Calculated properties

r2SCAN with HSE06 band edges gives Sr vacancy in SrSnO3 (space group Cmcm) (remark: further charges may be stable) a (−2/−1) defect level above the top of the valence band of 1.78 eV and a (−2/−1) defect level below the bottom of the conduction band of 2.34 eV.